| formula | space group | functional | calculated bandgap [eV] |
|---|---|---|---|
| CaInP | P4/nmm | hybrid DFT (HSE06) | 0.00 |